1. Pbcn Mo2C(010) on P6222 NbGe2(10-10): r²SCAN+rVV10 W_sep 3.97 J m⁻², shortest interatomic distance across the interface 2.02 Å, interfacial contact potential 0.65 eV